| formula | space group | system | method | mean width of the phonons, as a share of their frequency, at 300 K by the Boltzmann equation in r2SCAN [%] | share of the lattice thermal conductivity that is tunnelling between modes at 300 K by the Boltzmann equation in r2SCAN [%] |
|---|---|---|---|---|---|
| SrHg2F8 | I-4 | temperature: 300 | Boltzmann equation in r2SCAN | 7.81 | 59.69 |